Computed values

formula  functional  quadrupole coupling size (La) [MHz]  highest NQR line (La) [MHz]
double perovskite NaLa$_{2}$OsO$_{6}$  DFT (r2SCAN)  58.2  12.4